{"formula": "CeW2B6", "sg": "Immm", "xc": "r2SCAN meta-GGA", "shear modulus [GPa]": 193, "Young's modulus [GPa]": 464}
{"formula": "O3-NaScO2", "case": "biaxial ε_∥ = +2%, (0001) plane", "xc": "PET-OMat-S (machine-learned potential)", "energy relative to the unstrained cell [meV/atom]": 8.950, "mean in-plane stress, positive in tension [GPa]": 5.772}
{"formula": "CsCl-type CsI", "sg": "Pm-3m", "xc": "DFT (PBEsol)", "Poisson's ratio (Hill average)": 0.244, "longitudinal speed of sound in a polycrystal [km/s]": 2.226, "transverse speed of sound in a polycrystal [km/s]": 1.296, "elastic Debye temperature [K]": 119.7, "experiment": "Poisson's ratio = 0.27 (cubic, polycrystal, 293 K), longitudinal speed of sound = 2.212 km/s (CsCl structure, polycrystal, derived from elastic constants and density, VRH average), transverse speed of sound = 1.276 km/s (CsCl type, 286 K, Hill average of single-crystal elastic constants, ultrasonic pulse), Debye temperature = 126 K (CsCl structure, 298 K, from elastic constants)"}
{"formula": "W2NbC3", "sg": "P-6m2", "xc": "r2SCAN meta-GGA", "resistivity times mean free path, ρλ (in the basal plane) [10⁻¹⁶ Ω m²]": 11.01, "resistivity times mean free path, ρλ (along c) [10⁻¹⁶ Ω m²]": 39.79, "Poisson's ratio (Hill average)": 0.243, "longitudinal speed of sound in a polycrystal [km/s]": 7.135, "transverse speed of sound in a polycrystal [km/s]": 4.160, "elastic Debye temperature [K]": 622.1}
{"formula": "CsLaBe4N4 (0 0 1) surface", "sg": "P4/mbm", "xc": "r²SCAN+rVV10", "surface energy [J/m²]": 0.47}
{"formula": "ThCoSn", "sg": "Pnma", "xc": "r2SCAN meta-GGA", "largest atomic moment [μB]": 1.36, "magnetisation [T]": 0.17, "size of the spin polarisation at Fermi level [%]": 3, "lead of parallel spins over the best other order [meV per magnetic atom]": 11}
{"formula": "Bi2Se2Te", "case": "nanosheet, bilayer, 180° twist, Se on top of Te", "xc": "HSE06@PBE", "calculated smallest direct gap [eV]": 1.237}
{"formula": "CaAl2Si2", "sg": "P-3m1", "xc": "r2SCAN meta-GGA", "shear modulus [GPa]": 47, "Young's modulus [GPa]": 115}